Calculated properties

[r2SCAN] MgNiIr4Ga2 (space group P4/mmm): Drude plasma energy ħΩ_p = 4.69 eV, square root of the mean-square Fermi velocity = 5.99 ×10⁵ m/s, ρλ = 16.3 ×10⁻¹⁶ Ω m², min. plasma freq. = 4.28 eV, ωp,max = 4.88 eV, product of bulk resistivity and mean free path (ρ0λ) along the optimal axis = 15.1 ×10⁻¹⁶ Ω m²
[HSE06] Ca3PuHf2N6 (space group C2/m): calculated lowest direct bandgap = 1.44 eV
[r2SCAN] Ca3Au2Ga (space group P4/mmm): lightness (L*) = 78, a* coordinate in CIELAB color space = 6, CIELAB b* = 7, C* value in CIELAB color space = 9
[r²SCAN + spin-orbit coupling] CsCdAlF6 (space group Imma): valence-band spin splitting Δv = 0.00 meV, valence-band spin-splitting coefficient α = 0.00 eV Å, spin splitting of the conduction band = 0.00 meV, coefficient α of the linear-in-k spin splitting in the conduction band = 0.00 eV Å
[HSE06] Cs2Ag2PaTe4 (space group C2/m): calculated band-gap energy = 1.34 eV
[HSE06] Ca3AlP3 (1 0 1) (space group Pnma), terminated by Ca (out of CaP), with P (out of CaP) and Ca beneath, from the bulk band edges: surface ionization potential (IP) = 3.30 eV
[r²SCAN+rVV10] KGeBrF2 (space group P21/m): 3p-projected electron count per K site in the occupied bands = 6.0, occupied K 3p band center relative to the valence band maximum = -11.83 eV, 4s-projected electron count per Ge site in the occupied bands = 1.6, occupied Ge 4s band center relative to the valence band maximum = -4.63 eV, 4p-projected electron count per Ge site in the occupied bands = 1.2, occupied Ge 4p band center relative to the valence band maximum = -3.01 eV
[r²SCAN+rVV10 and HSE06] Co(CH4N2S)2(SCN)2 (space group P-1): highest polar LO phonon frequency = 3553 cm⁻¹
[HSE06] zinc-blende ZnS (space group F-43m), Ag on Zn's site next to a vacancy of Zn (remark: Ag_Zn–v_Zn(+1) can rearrange into a lower defect; the host may rearrange around Ag_Zn–v_Zn(+1); the host may rearrange around Ag_Zn–v_Zn(0); Ag_Zn–v_Zn can rearrange into a lower defect): (+/0) CTL above the VBM = 0.11 eV, (+/0) CTL below the CBM = 3.27 eV
[r²SCAN+rVV10 shifted to the HSE06 gap] C7H11NOS (space group P-1): long-wavelength refractive index = 1.71, high-frequency dielectric constant = 2.92, RI at 589 nm = 1.73, static electronic birefringence = 0.075, double refraction for 589 nm light = 0.081, constringence = 49
[r2SCAN] TiWN2 (space group P4/mmm): 3d-projected electron count per Ti site in the occupied bands = 2.6, occupied Ti 3d band center relative to the Fermi level = -3.99 eV, 5d-projected electron count per W site in the occupied bands = 4.2, occupied W 5d band center relative to the Fermi level = -4.72 eV, 2p-projected electron count per N site in the occupied bands = 4.2, occupied N 2p band center relative to the Fermi level = -6.66 eV
[r2SCAN] Pd5Te (space group C2/m): ΔHf = -0.19 eV atom⁻¹
[r²SCAN + spin-orbit coupling] MgPdPt2O6 (space group Cmmm) (remark: The undoped crystal's own electrons and holes change the coefficient by 10 μV/K or more up to 10¹⁹ per cm³ at 900 K, and the second set's often at heavier doping and lower temperature too. Those values hang on the gap, and on giving electrons and holes the same relaxation time. r2SCAN usually makes a gap too narrow. HSE06 gives these bands a gap of 2.18 eV): σ/τ (undoped, 600 K) = 0.0011 ×10¹⁸ per Ω m s, σ/τ (undoped, 900 K) = 0.044 ×10¹⁸ per Ω m s
[r2SCAN] Ca2Ir2Ge2C (space group C2/m): elastic stiffness C11 = 179 GPa, elastic stiffness C12 = 53.9 GPa, elastic stiffness C13 = 33.5 GPa, elastic stiffness C22 = 178 GPa, elastic stiffness C23 = 68.0 GPa, elastic stiffness C33 = 139 GPa
[r2SCAN] Mg3In (space group R-3m): density = 3.51 g/cc, E_compound − E_competing phases = -9 meV atom⁻¹, E_coh = 2.00 eV atom⁻¹, density of states at the Fermi level = 0.40 per eV per atom
[r²SCAN+rVV10] Pm-3m FeNi3(110) on P-4m2 InGaAs2(112) [zincblende (110)]: closest atomic contact across the interface = 2.34 Å, interface dipole (ID) = 0.19 eV